With TM, we obtain for Ba4Hf2ZrTiS12 in I4mm a volume of the unit cell of 960.3 Å³, a number of atoms in the cell of 40 and a volume per atom of 24.01 Å³.

With HSE12, we obtain for PtIrMoW in No. 47 a volume of the unit cell (4 atoms) of 58.95 Å³.

Calculations on Fe4TiMg in No. 216 with r²SCAN yield a volume of the unit cell of 325.7 Å³ and a number of formula units Z of 4.

With EAM (force field), we obtain for D03 W3Ta a volume of the unit cell of 260.4 Å³ and a number of atoms in the cell of 16.

With B1WC, we obtain for trigonal ZrLi2F6 a volume of the unit cell of 98.22 Å³, a number of atoms in the cell of 9 and a volume per atom of 10.91 Å³.

With r2SCANh, we obtain for NbTaZr22O24N16 in No. 6 a volume of the unit cell of 903.7 Å³, a number of formula units Z of 1 and a volume per atom of 14.12 Å³.

With r2SCAN+rVV10, we obtain for As2Se2S in No. 14 a volume of the unit cell (20 atoms) of 510.6 Å³.

With r²SCAN, we obtain for GdV in Cmcm a volume of the unit cell of 3878 Å³, a number of formula units Z of 80 and a volume per atom of 24.24 Å³.

With r²SCAN, we obtain for Cu2SrGeSe4 in No. 40 a volume of the unit cell of 764.8 Å³ and a number of formula units Z of 4.

With PBEsol, we obtain for CsAuI4O12 in No. 5 a volume of the unit cell (36 atoms) of 613.1 Å³.

Calculations on InAg2SbSe4 in No. 40 with PBEsol yield a volume of the unit cell of 893.6 Å³ and a number of atoms in the cell of 32.

Calculations on PtOsTb6 in No. 11 with r²SCAN yield a volume of the unit cell (16 atoms) of 434.1 Å³ and a volume per atom of 27.13 Å³.

Calculations on CoSc2SiN4 in No. 187 with PET-OMat-S (machine-learned potential) yield a volume of the unit cell (Z = 1) of 92.39 Å³.

Calculations on K6Si2H5S4F in No. 4 with HSEsol yield a volume of the unit cell of 787.3 Å³ and a number of atoms in the cell of 36.

Calculations on ScLuLi2O4 in No. 119 with r²SCAN yield a volume of the unit cell (Z = 2) of 175.7 Å³ and a volume per atom of 10.98 Å³.

Calculations on Ti4FeS8 in No. 12 with r²SCAN yield a volume of the unit cell of 468.8 Å³ and a number of formula units Z of 2.

With EAM (force field), we obtain for Pt3Zr5 in No. 115 a volume of the unit cell of 165.0 Å³ and a number of formula units Z of 1.

With SOGGA, we obtain for α-Pt3Nb a volume of the unit cell (Z = 2) of 121.5 Å³ and a volume per atom of 15.19 Å³.

With r2SCAN+rVV10, we obtain for vacancy-ordered double perovskite Cs2PdBr6 in Fm-3m a volume of the unit cell (36 atoms) of 1178 Å³.

Calculations on K2ZrTiO6 in Cm with PET-OMAD-S (machine-learned potential) yield a volume of the unit cell (20 atoms) of 263.4 Å³ and a volume per atom of 13.17 Å³.

With LDA, we obtain for Sb2Te3 in P21/m a volume of the unit cell of 332.9 Å³ and a number of atoms in the cell of 10.

With HSE06, we obtain for BiAuCa2 in No. 225 a volume of the unit cell of 440.7 Å³ and a number of atoms in the cell of 16.

With optB88-vdW, we obtain for Al5N2As3 in No. 160 a volume of the unit cell (hexagonal axes, Z = 3) of 533.7 Å³.

Calculations on ZrGeO in Cmcm with r²SCAN yield a volume of the unit cell of 180.4 Å³, a number of atoms in the cell of 12 and a volume per atom of 15.03 Å³.

Calculations on MnSrCs2I5Br in No. 107 with HSE06 yield a volume of the unit cell (20 atoms) of 892.7 Å³ and a volume per atom of 44.63 Å³.

Calculations on CIPS (CuInP2S6) in Cc with r2SCAN+rVV10 yield a volume of the unit cell of 842.0 Å³ and a number of formula units Z of 4.

Calculations on MnS in No. 166 with MACE-MPA-0 (machine-learned potential) yield a volume of the unit cell (hexagonal axes, Z = 3) of 100.5 Å³.

Calculations on GaPt2Sc in No. 62 with r²SCAN yield a volume of the unit cell of 268.8 Å³, a number of atoms in the cell of 16 and a volume per atom of 16.80 Å³.

With PET-OMat-S (machine-learned potential), we obtain for Ru2YP2 in No. 139 a volume of the unit cell (10 atoms) of 157.0 Å³.

With r²SCAN, we obtain for Al4FeMnMo6C4 in No. 8 (remark: doubtful) a volume of the unit cell (Z = 2) of 404.8 Å³.

With r²SCAN, we obtain for α-VAgO3 in No. 15 a volume of the unit cell (40 atoms) of 577.2 Å³.

With HSE06, we obtain for HgNaCsSe2 in No. 119 a volume of the unit cell of 313.1 Å³ and a number of formula units Z of 2.